crystal, symmetry, case, theory, result
SrPdPt, "Imma, orthorhombic", "(011) facet, terminated by half a layer of Pd, with Sr beneath", r2SCAN, workfunction 2.55 eV
ScGa6Al, P4/mmm, -, r2SCAN, E_f -0.16 eV per atom